In12Ga4Ir2O15 [#34] by r2SCAN -> unit-cell volume (Z = 2) 1005 Å³, volume per atom 15.22 Å³
BiRhTe2 [#11] by r2SCAN+rVV10 -> unit cell volume 234.8 Å³, number of atoms in the cell 8, volume per atom 29.35 Å³
Ga2V4O13 [#12] by r2SCAN+U -> unit-cell volume 439.7 Å³, number of formula units Z 2
HfMnRhCo [#216] by WC -> unit cell volume 229.5 Å³, number of formula units Z 4, volume per atom 14.34 Å³